DFT results

Compound	Space group	Case	Method	Remark	Result
Ta2Nb5W	I4/mmm	-	r²SCAN	-	5d orbital population per Ta atom (occupied states) 3.9; band center ε_5d − EF of occupied Ta states -1.66 eV; 4d orbital population per Nb atom (occupied states) 4.3; band center ε_4d − EF of occupied Nb states -1.77 eV; 5d orbital population per W atom (occupied states) 4.9; band center ε_5d − EF of occupied W states -1.87 eV
Li2PbO3	C2/c, no. 15	-	r²SCAN	-	second-order elastic constant C11 187 GPa; second-order elastic constant C12 67.2 GPa; second-order elastic constant C13 31.8 GPa; second-order elastic constant C22 182 GPa; second-order elastic constant C23 30.3 GPa; second-order elastic constant C33 145 GPa
SrAl2Ge2(10-11) surface	P-3m1, no. 164	terminated by Al over Ge	r²SCAN	-	specific surface energy 0.58 J/m2
Si5O(PO4)6	R-3	Mn on Si's site, site 6c at 0 0 0.43, in the growth that favours it most	r2SCAN with HSE06 band edges	further charges may be stable	formation energy E_f of the defect with charge 0 for a Fermi level at the top of the valence band 2.22 eV; formation energy E_f of the defect with charge -1 for a Fermi level at the top of the valence band 4.85 eV; formation energy E_f of the defect with charge -2 for a Fermi level at the top of the valence band 9.40 eV; formation energy E_f of the defect with charge -3 for a Fermi level at the top of the valence band 18.09 eV
alpha-V3S	-	-	r²SCAN	-	shear modulus G 104 GPa; Young's modulus 268 GPa
MoAu5	Cmmm, no. 65	-	PBEsol	not the ground state	lowest optical-branch frequency at the BZ center (negative for an imaginary mode) 69.13 cm^-1
FrCuO2	Cmcm, no. 63	-	HSE06	-	calculated band gap 2.95 eV
(I2)(AsF6)	C2/m, no. 12	-	r2SCAN+rVV10	-	ΔE_hull 6 meV per atom; cohesive energy of the solid 3.04 eV atom⁻¹; ρ_calc 4.31 g/cm3; energy of formation including the spin-orbit interaction -1.797 eV atom⁻¹
K2GaTiCl6	P-1, no. 2	-	r2SCAN+U+rVV10	-	ΔE_hull 70 meV per atom; ρ_calc 2.50 g/cm3
CaSnP	P4/nmm	(001) surface, ending in Ca over P	r2SCAN+rVV10	-	specific surface energy 0.55 J/m2
Ti4RuRh3	P4/mmm, no. 123	-	r²SCAN	-	second-order elastic constant C11 243 GPa; second-order elastic constant C12 219 GPa; second-order elastic constant C13 169 GPa; second-order elastic constant C33 300 GPa; second-order elastic constant C44 66.4 GPa; second-order elastic constant C66 69.2 GPa
InGaSe3	Cmc21	-	HSE06	-	calculated band gap 1.77 eV
RuSiSe	P21/c, no. 14	-	HSE06	-	calculated Eg^dir 1.54 eV
GaN	-	V_Ga-Ge_Ga pair	HSE06	shallow levels aren't counted	highest charge state in which the defect is stable 1 e; min. stable charge state -2 e
PdHfF6(01-12) surface	R-3, no. 148	terminated by F over 2 F, from the bulk band edges	r²SCAN	-	VBM depth below vacuum 8.50 eV
Ni6CuSb	P-6m2	-	r²SCAN	-	abs(CQ) for Sb 23.3 MHz; highest-frequency Sb NQR line 6.24 MHz